Calculated properties

| crystal | space group | case | theory | remark | result | experiment |
|---|---|---|---|---|---|---|
| Cu2CdGeSe2S2 | C2 | - | DFT-r2SCAN | signs depend on the cell's orientation | piezoelectric strain coefficient d14 -0.5 pC/N; piezoelectric strain coefficient d16 2.8 pC/N; piezoelectric strain coefficient d21 1.9 pC/N; piezoelectric strain coefficient d22 0.7 pC/N; piezoelectric strain coefficient d23 -2.5 pC/N; piezoelectric strain coefficient d25 -1.3 pC/N | - |
| amorphous Se63Ga22Ge15 | - | - | r2SCAN+rVV10 | a learned potential made the glass | volumetric mass density 4.52 g/cm³ | - |
| Mg2Sb3I | C2/c | - | r2SCAN+rVV10 | - | crystal density 4.52 g/cm³; decomposition energy (negative if stable) 57 meV/atom; cohesive energy E_c 2.70 eV/atom | - |
| C3H9BF3P | P2_1/m | - | r2SCAN+rVV10 | - | enthalpy of formation -0.91 eV/atom | - |
| Hf5VN6 | C2/m | - | DFT-HSE06 | - | calculated band-gap energy 0.00 eV | - |
| Zr5Al3 | I4/mcm | - | SCAN | - | mean density of states in a window of roughly ±0.4 eV centred on E_F 1.052 states/eV per atom | - |
| Cs3B6H12Se4Br | P6_3mc | - | DFT-r2SCAN | - | powder SHG coefficient 0.49 pm/V; maximum second-order NLO coefficient d for co-polarized fundamental and SH waves 1.18 pm/V; Miller's ratio 0.054 pm/V | - |
| ScZrTi2Sb2 | I4mm | - | DFT-r2SCAN | - | volume 20.9 Å^3/atom | - |
| TaN(11-20) [P-62m] on top of B1 MgO(100) | - | - | r2SCAN+rVV10 | - | minimum interfacial distance 2.07 angstrom | - |
| CsY(SeO4)2 | P-3m1 | O vacancy | DFT-HSE06 | further charges may be stable; The perfect crystal gains by a distortion that a defect or a carrier set off in another calculation, so it is probably unstable at 0 K, and these numbers are for the undistorted form | (+1/0) level relative to the valence band maximum 0.95 eV; (+1/0) level's depth below the conduction band minimum 5.21 eV | - |
| MgCuP | Pnma | - | DFT-r2SCAN | - | high-frequency dielectric constant 13.3; vibrational part of the static dielectric constant 8.44; refractive index 3.65; birefringence Δn 0.095; sub-bandgap reflectance 0.325; electronic part of the polarisability (α_el) 8.45 Å³ per formula unit | - |
| Ba2BiAlS5 | Cmc2_1 | - | r2SCAN and r2SCAN+rVV10 | signs depend on the cell's orientation | linear electrooptic coefficient r51 (ionic term) -4.28 pm/V; linear electrooptic coefficient r23 (ionic term) -2.00 pm/V; linear electrooptic coefficient r33 (ionic term) -0.87 pm/V; linear electrooptic coefficient r13 (ionic term) -0.77 pm/V; linear electrooptic coefficient r42 (ionic term) -0.09 pm/V | - |
| CsNdZnTe3 | Cmcm | - | r2SCAN+rVV10 | 4f levels left out | distance to the convex hull 0.0 meV/atom; crystal density 5.42 g/cm³; spin-orbit-corrected formation energy per atom -1.297 eV/atom | density = 5.45 g/cm³ (orthorhombic, 153 K, calculated from X-ray cell) |
| MgCdSe2 | Pmn21 | - | r2SCAN+rVV10 | - | volume 25.1 Å^3/atom | - |
| C16H14O10 | P-1 | - | r2SCAN+rVV10 | - | elastic constant C45 -3.8 GPa; elastic constant C46 -3.8 GPa; elastic constant C56 3.4 GPa | - |
| AgBi2US6 | R3 | - | r2SCAN+rVV10 | - | electron effective mass for density of states calculations 12 m_e; effective DOS N_c (T = 300 K) 1.1e+21 cm⁻³; energy separation to the next conduction band of the same spin 0.08 eV; valence-band density-of-states effective mass 23 m_e; valence-band effective DOS at room temperature 2.8e+21 cm⁻³; valence-band separation E_v1 − E_v2 within the VBM spin channel 0.15 eV | - |
| V6WRh | Cmmm | - | DFT-r2SCAN | - | zz component of the W electric-field-gradient tensor in its principal axis system 19.8 ×10²¹ V/m²; asymmetry parameter of the electric field gradient at W 0.08; zz component of the Rh electric-field-gradient tensor in its principal axis system -1.47 ×10²¹ V/m²; asymmetry parameter of the electric field gradient at Rh 0.06 | - |
| Ca3InO(11-20) surface | P6_3/mmc | d_slab = 13.7 Å | HISS | - | calculated band-gap energy 0.00 eV | - |
| perovskite PbRuO3 | Pnma | - | DFT-r2SCAN | - | magnetic polarization J 0.38 T; spin polarization at the Fermi level -96 % | - |
| Sr3Ga2Ge4 | C2/m | - | DFT-r2SCAN | - | C_abs/V of a small sphere in water (400–700 nm) 9.7 μm²/μm³; C_abs/V of a small sphere in water (700–1350 nm) 9.2 μm²/μm³ | - |
| Ti3AlC2 MAX phase | - | - | DFT-r2SCAN | - | unscreened Drude plasma energy 3.32 eV; lowest of the three principal unscreened plasma energies 1.70 eV; α_s (opaque sample) 49 %; visible light transmission (VLT) through a 10 nm film 27 %; mean ε2 over 800–2500 nm (interband only, no Drude term) 26 | - |
| GaS monolayer/VSe2 interface | - | - | r2SCAN+rVV10 with HSE06 band edges | this method failed a lab check: a barrier's change between two contacts, against spectra | φ_Bn 1.582 eV; φ_Bp 1.692 eV | - |
| Pd3Zn2In2 | C2/m | - | DFT-r2SCAN | - | imaginary part of the interband dielectric function at 0.5 eV 58; imaginary part of the interband dielectric function at 0.75 eV 28; imaginary part of the interband dielectric function at 1 eV 22; imaginary part of the interband dielectric function at 1.25 eV 16; imaginary part of the interband dielectric function at 1.5 eV 12; imaginary part of the interband dielectric function at 2 eV 7.8 | - |
| AgZnMn4Se8 | F-43m | 300 K | DFT-r2SCAN | - | cubic force at classical thermal amplitudes (% of harmonic) 23; percentage contribution of four-phonon processes to the scattering of heat-carrying phonons 10; Wigner coherence term as a percentage of total κ_L 9 | - |
| CaLaB12 | Fm-3m | - | DFT-r2SCAN | - | imaginary part of the interband dielectric function at 3 eV 7.4; imaginary part of the interband dielectric function at 5 eV 8.5 | - |
| sinoite (Si2N2O) | - | complex of a C-for-N substitution and a P-for-Si substitution | DFT-HSE06 | shallow levels aren't counted | upper limit of the stable charge-state range 1 e; q_min (most negative stable charge) -2 e | - |
| Cu3TaTe3Se | R3m | - | DFT-HSE06 | - | calculated smallest valence-to-conduction band separation at the same k-point 2.39 eV | - |
| Sc2Hf3N4 | P-3m1 | - | DFT-r2SCAN | - | unscreened Drude plasma energy 3.02 eV; lowest of the three principal unscreened plasma energies 2.96 eV; lowest plasmon excitation energy 14.71 eV; plasmonic figure of merit −ε′/ε″ at 633 nm 0.17; α_s (opaque sample) 50 %; visible light transmission (VLT) through a 10 nm film 52 % | - |
| AgBiP2S6 | P-1 | - | r2SCAN+rVV10 | - | shear modulus 17.5 GPa; modulus of elasticity 43.7 GPa; transverse contraction ratio 0.25; crystal density 4.33 g/cm³; inverse volume compressibility 25.6 GPa; elastic anisotropy index Aᵁ 1.8 | - |
| RhPt6Ge | Fmmm | - | DFT-r2SCAN | - | unscreened Drude plasma energy 4.22 eV; lowest of the three principal unscreened plasma energies 3.53 eV; plasmonic figure of merit −ε′/ε″ at 633 nm 0.70; α_s (opaque sample) 27 %; visible light transmission (VLT) through a 10 nm film 17 %; width of the hyperbolic region 0.00 eV | - |
| Cs2XeF6 | Cmce | - | DFT-r2SCAN | - | volume 23.3 Å^3/atom | - |
| PdSn2Cl6 | P2_1/c | - | r2SCAN+rVV10 | - | distance to the convex hull 44 meV/atom; cohesive energy E_c 3.18 eV/atom; crystal density 4.10 g/cm³; spin-orbit-corrected formation energy per atom -1.039 eV/atom | - |